DFT results

Within HSE06 hybrid DFT, a pair made of W on the Hf site and interstitial O in monoclinic HfO<sub>2</sub> (space group P2<sub>1</sub>/c) (remark: the host may rearrange around W_Hf–O_i(-4)) is found to have an E<sub>b</sub> (isolated defects minus complex) for W<sub>Hf</sub><sup>-</sup> + O<sub>i</sub><sup>2-</sup> + e⁻ -> (W<sub>Hf</sub>-O<sub>i</sub>)<sup>4-</sup> of 0.06 eV. A pair made of F on the N site and a vacant Ga site in GaN was studied in r2SCAN meta-GGA, where its E<sub>b</sub> (isolated defects minus complex) for F<sub>N</sub><sup>2+</sup> + Va<sub>Ga</sub><sup>0</sup> -> (F<sub>N</sub>-Va<sub>Ga</sub>)<sup>2+</sup> equals 1.64 eV, its E<sub>b</sub> (isolated defects minus complex) for F<sub>N</sub><sup>2+</sup> + Va<sub>Ga</sub><sup>-</sup> -> (F<sub>N</sub>-Va<sub>Ga</sub>)<sup>+</sup> equals 2.76 eV, its E<sub>b</sub> (isolated defects minus complex) for F<sub>N</sub><sup>2+</sup> + Va<sub>Ga</sub><sup>2-</sup> -> (F<sub>N</sub>-Va<sub>Ga</sub>)<sup>0</sup> equals 3.47 eV and its E<sub>b</sub> (isolated defects minus complex) for F<sub>N</sub><sup>2+</sup> + Va<sub>Ga</sub><sup>3-</sup> -> (F<sub>N</sub>-Va<sub>Ga</sub>)<sup>-</sup> equals 4.16 eV. Within HSE06 hybrid DFT, a pair made of a substitutional Sb impurity and a substitutional Sb impurity in Ge is found to have an E<sub>b</sub> (isolated defects minus complex) for Sb<sub>Ge</sub><sup>+</sup> + Sb<sub>Ge</sub><sup>+</sup> -> (Sb<sub>Ge</sub>-Sb<sub>Ge</sub>)<sup>2+</sup> of -0.43 eV and an E<sub>b</sub> (isolated defects minus complex) for Sb<sub>Ge</sub><sup>+</sup> + Sb<sub>Ge</sub><sup>+</sup> + 2 e⁻ -> (Sb<sub>Ge</sub>-Sb<sub>Ge</sub>)<sup>0</sup> of -0.21 eV. A pair made of Si on the Al site and Ti on the Al site in alpha-Al<sub>2</sub>O<sub>3</sub> was studied in PBE0 (remark: some electrons of Si_Al(-3) may be the host's own), where its E<sub>b</sub> (isolated defects minus complex) for Si<sub>Al</sub><sup>3-</sup> + Ti<sub>Al</sub><sup>-</sup> -> (Si<sub>Al</sub>-Ti<sub>Al</sub>)<sup>4-</sup> equals -0.26 eV. Within HSE06 hybrid DFT, Fe on Ga's site next to Mg on Ga's site in β-Ga2O3 (space group C2/m) is found to have an E<sub>b</sub> (isolated defects minus complex) for Fermi level at the host's own trapped hole's level of 0.29 eV, an E<sub>b</sub> (isolated defects minus complex) for Fermi level in the middle of the gap of 0.04 eV, an E<sub>b</sub> (isolated defects minus complex) for Fermi level at the conduction band minimum of -0.35 eV and an E<sub>b</sub> (isolated defects minus complex) for neutral defects of 0.44 eV. Within PBE0, a pair made of Mg on the Si site and an interstitial H atom in α-quartz SiO<sub>2</sub> (space group P3<sub>2</sub>21) (remark: the host may rearrange around Mg_Si–H_i(+1); the host may rearrange around Mg_Si(0)) is found to have an E<sub>b</sub> (isolated defects minus complex) for Mg<sub>Si</sub><sup>0</sup> + H<sub>i</sub><sup>+</sup> -> (Mg<sub>Si</sub>-H<sub>i</sub>)<sup>+</sup> of 1.84 eV. Within HSE06 hybrid DFT, a pair made of Te on the As site and a vacant Ga site in CuAu-I ordered In<sub>0.5</sub>Ga<sub>0.5</sub>As (space group P-4m2) (chemically ordered alloy) (remark: v_Ga can rearrange into a lower defect) is found to have an E<sub>b</sub> (isolated defects minus complex) for Fermi level at the valence band maximum of 0.74 eV, an E<sub>b</sub> (isolated defects minus complex) for Fermi level in the middle of the gap of 1.05 eV, an E<sub>b</sub> (isolated defects minus complex) for Fermi level at the conduction band minimum of 1.28 eV and an E<sub>b</sub> (isolated defects minus complex) for neutral defects of 1.37 eV. Be on Ga's site next to Ga on Sb's site in zinc-blende GaSb (space group F-43m) was studied in r2SCAN meta-GGA, where its E<sub>b</sub> (isolated defects minus complex) for Be<sub>Ga</sub><sup>-</sup> + Ga<sub>Sb</sub><sup>2-</sup> -> (Be<sub>Ga</sub>-Ga<sub>Sb</sub>)<sup>3-</sup> equals -0.88 eV. P on In's site next to a vacancy of In in zinc-blende InP (space group F-43m) was studied in HSE06 hybrid DFT (remark: P_In–v_In(+1) can rearrange into a lower defect; P_In–v_In can rearrange into a lower defect; v_In can rearrange into a lower defect), where its E<sub>b</sub> (isolated defects minus complex) for P<sub>In</sub><sup>2+</sup> + Va<sub>In</sub><sup>-</sup> -> (P<sub>In</sub>-Va<sub>In</sub>)<sup>+</sup> equals 1.09 eV. Within r2SCAN meta-GGA, a pair made of a substitutional As impurity and an interstitial C atom in Si is found to have an E<sub>b</sub> (isolated defects minus complex) for As<sub>Si</sub><sup>+</sup> + C<sub>i</sub><sup>0</sup> -> (As<sub>Si</sub>-C<sub>i</sub>)<sup>+</sup> of 0.20 eV and an E<sub>b</sub> (isolated defects minus complex) for As<sub>Si</sub><sup>+</sup> + C<sub>i</sub><sup>-</sup> -> (As<sub>Si</sub>-C<sub>i</sub>)<sup>0</sup> of 0.46 eV. Within HSE06 hybrid DFT, a pair made of O on the N site and a vacant Si site in sinoite (Si<sub>2</sub>N<sub>2</sub>O) (remark: O_N–v_Si can rearrange into a lower defect; v_Si can rearrange into a lower defect) is found to have an E<sub>b</sub> (isolated defects minus complex) for O<sub>N</sub><sup>+</sup> + Va<sub>Si</sub><sup>0</sup> -> (O<sub>N</sub>-Va<sub>Si</sub>)<sup>+</sup> of 1.75 eV and an E<sub>b</sub> (isolated defects minus complex) for O<sub>N</sub><sup>+</sup> + Va<sub>Si</sub><sup>-</sup> -> (O<sub>N</sub>-Va<sub>Si</sub>)<sup>0</sup> of 3.29 eV. Within r2SCAN meta-GGA, a pair made of In on the Ga site and Sn on the Ga site in GaAs is found to have an E<sub>b</sub> (isolated defects minus complex) for In<sub>Ga</sub><sup>0</sup> + Sn<sub>Ga</sub><sup>+</sup> -> (In<sub>Ga</sub>-Sn<sub>Ga</sub>)<sup>+</sup> of -0.01 eV. Within HSE06 hybrid DFT, Mo on W's site next to P on Se's site in 2H-WSe2 (space group P63/mmc) is found to have an E<sub>b</sub> (isolated defects minus complex) for Fermi level at the valence band maximum of -0.01 eV, an E<sub>b</sub> (isolated defects minus complex) for Fermi level in the middle of the gap of 0.00 eV, an E<sub>b</sub> (isolated defects minus complex) for Fermi level at the conduction band minimum of 0.00 eV and an E<sub>b</sub> (isolated defects minus complex) for neutral defects of -0.01 eV. A pair made of Al on the Si site and N on the O site in zircon-type HfSiO<sub>4</sub> was studied in PBE0 (remark: the host may rearrange around Al_Si–N_O(+2)), where its E<sub>b</sub> (isolated defects minus complex) for Al<sub>Si</sub><sup>0</sup> + N<sub>O</sub><sup>2+</sup> -> (Al<sub>Si</sub>-N<sub>O</sub>)<sup>2+</sup> equals 3.28 eV. Zr on Sc's site next to a vacancy of Sc in cubic Sc2O3 (space group Ia-3) was studied in PBE0 (remark: the host may rearrange around Zr_Sc–v_Sc(+2); the host may rearrange around v_Sc(+1)), where its E<sub>b</sub> (isolated defects minus complex) for Zr<sub>Sc</sub><sup>+</sup> + Va<sub>Sc</sub><sup>+</sup> -> (Zr<sub>Sc</sub>-Va<sub>Sc</sub>)<sup>2+</sup> equals 0.17 eV. Within r2SCAN meta-GGA, a pair made of Hf on the Zr site and an interstitial F atom in baddeleyite (ZrO<sub>2</sub>) (remark: Hf_Zr–F_i(+1) can rearrange into a lower defect; Hf_Zr–F_i can rearrange into a lower defect; F_i(+1) can rearrange into a lower defect; F_i can rearrange into a lower defect) is found to have an E<sub>b</sub> (isolated defects minus complex) for Hf<sub>Zr</sub><sup>0</sup> + F<sub>i</sub><sup>+</sup> -> (Hf<sub>Zr</sub>-F<sub>i</sub>)<sup>+</sup> of 0.02 eV. A pair made of Sc on the Hf site and W on the Hf site in ordered Hf<sub>0.5</sub>Zr<sub>0.5</sub>O<sub>2</sub> (space group Pc) (chemically ordered alloy) was studied in PBE0 (remark: some electrons of Sc_Hf–W_Hf(-5) may be the host's own; some electrons of W_Hf(-4) may be the host's own), where its E<sub>b</sub> (isolated defects minus complex) for Sc<sub>Hf</sub><sup>-</sup> + W<sub>Hf</sub><sup>4-</sup> -> (Sc<sub>Hf</sub>-W<sub>Hf</sub>)<sup>5-</sup> equals -0.43 eV. Within HSE06 hybrid DFT, a pair made of N on the O site and a vacant Sn site in alpha-SnO (space group P4/nmm) is found to have an E<sub>b</sub> (isolated defects minus complex) for N<sub>O</sub><sup>-</sup> + Va<sub>Sn</sub><sup>2-</sup> + 2 h⁺ -> (N<sub>O</sub>-Va<sub>Sn</sub>)<sup>-</sup> of -0.75 eV and an E<sub>b</sub> (isolated defects minus complex) for N<sub>O</sub><sup>-</sup> + Va<sub>Sn</sub><sup>2-</sup> -> (N<sub>O</sub>-Va<sub>Sn</sub>)<sup>3-</sup> of -1.10 eV. A pair made of Al on the Sn site and Ga on the Sn site in rutile SnO<sub>2</sub> (space group P4<sub>2</sub>/mnm) was studied in HSE06 hybrid DFT (remark: the host may rearrange around Al_Sn–Ga_Sn(+1); a lower state of Al_Sn–Ga_Sn(+1) may be missing), where its E<sub>b</sub> (isolated defects minus complex) for Fermi level at the valence band maximum equals 0.90 eV. A pair made of Na on the Cd site and a vacant Te site in CdTe was studied in HSE06 hybrid DFT, where its E<sub>b</sub> (isolated defects minus complex) for Fermi level at the valence band maximum equals 0.86 eV, its E<sub>b</sub> (isolated defects minus complex) for Fermi level in the middle of the gap equals 0.86 eV, its E<sub>b</sub> (isolated defects minus complex) for Fermi level at the conduction band minimum equals 0.57 eV and its E<sub>b</sub> (isolated defects minus complex) for neutral defects equals 1.61 eV. Within r2SCAN meta-GGA, Mg on Ti's site next to a vacancy of O in anatase TiO2 (space group I41/amd) is found to have an E<sub>b</sub> (isolated defects minus complex) for Mg<sub>Ti</sub><sup>2-</sup> + Va<sub>O</sub><sup>2+</sup> -> (Mg<sub>Ti</sub>-Va<sub>O</sub>)<sup>0</sup> of 0.47 eV. Within PBE0, a pair made of Zr on the Al site and Zr on the Al site in AlN is found to have an E<sub>b</sub> (isolated defects minus complex) for Zr<sub>Al</sub><sup>+</sup> + Zr<sub>Al</sub><sup>+</sup> -> (Zr<sub>Al</sub>-Zr<sub>Al</sub>)<sup>2+</sup> of -0.55 eV, an E<sub>b</sub> (isolated defects minus complex) for Zr<sub>Al</sub><sup>0</sup> + Zr<sub>Al</sub><sup>+</sup> -> (Zr<sub>Al</sub>-Zr<sub>Al</sub>)<sup>+</sup> of 0.58 eV, an E<sub>b</sub> (isolated defects minus complex) for Zr<sub>Al</sub><sup>0</sup> + Zr<sub>Al</sub><sup>0</sup> -> (Zr<sub>Al</sub>-Zr<sub>Al</sub>)<sup>0</sup> of 1.11 eV, an E<sub>b</sub> (isolated defects minus complex) for Zr<sub>Al</sub><sup>-</sup> + Zr<sub>Al</sub><sup>0</sup> -> (Zr<sub>Al</sub>-Zr<sub>Al</sub>)<sup>-</sup> of 1.58 eV and an E<sub>b</sub> (isolated defects minus complex) for Zr<sub>Al</sub><sup>-</sup> + Zr<sub>Al</sub><sup>-</sup> -> (Zr<sub>Al</sub>-Zr<sub>Al</sub>)<sup>2-</sup> of 1.34 eV. Within HSE06 hybrid DFT, Mg on B's site next to N on B's site in h-BN (space group P63/mmc) (remark: Mg_B–N_B(-2) has rearranged away from the named sites; some electrons of Mg_B–N_B(-2) may be the host's own; the host may rearrange around Mg_B–N_B(-2); the host may rearrange around N_B(-1)) is found to have an E<sub>b</sub> (isolated defects minus complex) for Mg<sub>B</sub><sup>-</sup> + N<sub>B</sub><sup>-</sup> -> (Mg<sub>B</sub>-N<sub>B</sub>)<sup>2-</sup> of 0.69 eV. A pair made of C on the As site and C on the As site in AlAs was studied in r2SCAN meta-GGA, where its E<sub>b</sub> (isolated defects minus complex) for C<sub>As</sub><sup>-</sup> + C<sub>As</sub><sup>-</sup> -> (C<sub>As</sub>-C<sub>As</sub>)<sup>2-</sup> equals -0.61 eV.